Calculations on Zr2FeGaC in P4/mmm with r2SCAN+rVV10 (remark: not the ground state) yield a density of states within about 0.2 eV of the Fermi level of 0.388 states/eV per atom, a spin polarisation near the Fermi level of 11.85 % and a largest spin moment on one atom of 2.366 μB.
Calculations on NiNb<sub>2</sub>Te<sub>2</sub>O<sub>10</sub> in P-1 with r2SCAN+U yield a calculated band gap of 3.17 eV.
With DFT-r2SCAN, we obtain for intermetallic Ag<sub>5</sub>ZnGa<sub>8</sub> in I-4 a colour CIELAB (L*) of 92, a colour CIELAB (a*) of 0.00, a colour CIELAB (b*) of 1 and a colour CIELAB (C*) of 1.
With DFT-r2SCAN, we obtain for intermetallic ScTiPtGa in P4mm a resistivity times mean free path, ρλ (in the basal plane) of 16.63 10⁻¹⁶ Ω m² and a resistivity times mean free path, ρλ (along c) of 12.71 10⁻¹⁶ Ω m².